Simulation summary

- TlInF2 (Amm2): r2SCAN conventional cell volume 172.8 Å³, number of formula units Z 2